Computed values

Ra$_2$SmBiO$_6$ (space group #225) | DFT (r2SCAN) | average electron effective mass 0.44 mₑ
Dy$_5$Ni$_2$Sb (space group #140) | DFT (r2SCAN) | bare Drude plasma energy 2.14 eV | unscreened plasma energy (minimum over polarisation directions) 2.09 eV | position of the lowest plasmon resonance 13.94 eV | −Re(ε)/Im(ε) at a wavelength of 633 nm 0.13 | total solar absorptance of an opaque surface 44 % | light transmittance τ$_v$ of a 10 nm layer 31 %
Zr$_4$Ru$_3$Rh (space group #47) | DFT (r2SCAN) | bulk modulus B$_0$ 187 GPa
Sr2PuHfN4 (space group P2/m) | DFT (r2SCAN) | average volume of strontium atoms by Bader partitioning 16.6 Å³ | average volume of plutonium atoms by Bader partitioning 16.7 Å³ | average volume of hafnium atoms by Bader partitioning 11.5 Å³ | average volume of nitrogen atoms by Bader partitioning 15.3 Å³
PtS (space group P42/mmc) | PBEsol, with HSE06's band energies | acoustic phonon contribution to electron resistivity (to the nearest 5%) 35 % | electron transport lifetime τ$_{tr}$ 74 fs | mobility of electrons along the most favourable axis, calculated with full matrix elements 580 cm²/Vs | absolute value of the Seebeck coefficient S at n = 10¹⁸ cm⁻³ (n-type, same model) 450 μV K⁻¹ | DOS effective mass m*$_d$ of electrons with HSE06 band energies 0.96 mₑ | ρ$_{acoustic}$/ρ$_{total}$ for holes, to the nearest 5% 10 %
Sm$_2$MgSiO$_6$ (space group #14) | DD-RSH-CAM (remark: 4f levels left out) | calculated DD-RSH-CAM E$_g$(min. direct) − E$_g$(fundamental) 0.13 eV
Ag$_2$VO$_2$(AsO$_4$) (space group #2), strontium replacing silver, Wyckoff 2i, x = 0.31, y = 0.6, z = 0.65, growth conditions giving the defect its lowest formation energy | r²SCAN with HSE06 band edges (remark: further charges may be stable) | energy of formation for net charge +1 with the electron chemical potential at the VBM -0.56 eV | energy of formation for net charge 0 with the electron chemical potential at the VBM 1.78 eV
PrBe$_{13}$ (space group #226) | DFT (r2SCAN) | color coordinate L* 73 | a* value 0.00 | b* 3 | C*$_{ab}$ 3
Ti$_2$Ru$_3$Ga (space group #164) | DFT (r2SCAN) | color coordinate L* 80 | a* value -1 | b* -1 | C*$_{ab}$ 1
Ta5NbC4 (space group C2/m) | DFT (r2SCAN) | E$_f$ -0.62 eV atom⁻¹
6H-perovskite Ba$_3$MgIr$_2$O$_9$ | DFT (r2SCAN) | barium 5d density of states at the Fermi energy per eV per barium atom 0.030 | iridium 5d density of states at the Fermi energy per eV per iridium atom 0.66 | oxygen 2p density of states at the Fermi energy per eV per oxygen atom 0.14
Sr$_2$Rh$_4$GaSn$_3$ (space group #115) | DFT (r2SCAN) | nearest-neighbour Rh–Ga distance 2.60 Å | nearest-neighbour Rh–Sn distance 2.60 Å | nearest-neighbour Sr–Sn distance 3.42 Å
half-Heusler TiFeSb, double counting: fixed, bands: pbesol, kelvin: 600 | PBEsol+DMFT at 600 K with a fixed double counting | DMFT magnetic-ion character of the band-edge states (lesser of the two edge values, 0 if there is no gap or a broad band defines it) 0.00 %
RbKNaSb (space group #186) | DFT (r2SCAN) | onset of the high-absorption region (α ≥ 10/μm) 1.912 eV | power reflection coefficient at 589 nm 34.29 % | real part of the complex refractive index at 589 nm 3.438 | optical constant k at λ = 589 nm 1.109 | real part of the complex refractive index at 193 nm 0.828 | optical constant k at λ = 193 nm 0.843
Tl$_3$Sc$_2$VSe$_6$ (space group #12) | r²SCAN+rVV10 | electric field gradient V$_{zz}$ at Sc -0.25 ×10²¹ V/m² | electric field gradient asymmetry η at the scandium nucleus 0.36 | Sc quadrupolar coupling magnitude 1.32 MHz | position of the highest-frequency peak in the scandium NQR spectrum 0.279 MHz | electric field gradient V$_{zz}$ at V -6.41 ×10²¹ V/m² | electric field gradient asymmetry η at the vanadium nucleus 0.08
MgHg$_2$Te$_3$ (space group #36) | r²SCAN and r²SCAN+rVV10 | largest component of the Pockels tensor 13.3 pm/V | largest EO figure of merit n³r 352 pm/V | maximum electro-optic figure of merit n³r/ε (ε along the field) 23.4 pm/V
Ba$_2$IrN (space group #122) | r²SCAN+rVV10 | ρ × λ (worst axis) 54.8 ×10⁻¹⁶ Ω m²
CdHgS$_2$ (space group #160), P = 1.5 GPa | Stillinger-Weber (force field) | mean atomic volume 24.4 Å^3/atom
CsRbLi$_2$Te$_2$ (space group #99) | PET-OMat-S (machine-learned potential) | mean atomic volume 34.7 Å^3/atom
LaPd$_5$Sn (space group #123) | DFT (r2SCAN) | Sn 5s orbital occupancy per atom 1.3 | tin 5s band centre (filled states only, Fermi level at zero) -8.35 eV | Sn 5p orbital occupancy per atom 2.6 | tin 5p band centre (filled states only, Fermi level at zero) -3.65 eV
TaRhNiCu (space group #119) | DFT (r2SCAN) | unit-cell parameter a 3.815 Å | c-axis lattice parameter 7.286 Å | density 12.72 g/cc | mean nearest-neighbor separation 2.637 Å | separation of the closest pair of atoms 2.637 Å
Ba$_2$BeS$_2$F$_2$ (space group #72), (110) surface plane | r²SCAN+rVV10 | surface ionization potential (semilocal DFT) 3.70 eV | surface electron affinity χ from a semilocal functional -0.13 eV
Fe$_2$Au$_6$Ag (space group #12) | r²SCAN+SOC | N(E) within ~0.2 eV of E$_F$ 0.481 states/eV per atom | highest spin moment of any atom 3.327 μB | max. abs. orbital moment on a single atom 0.021 μB
BaPbCl4 (space group P4/mmm) | DFT-LDA | static relative permittivity 17.1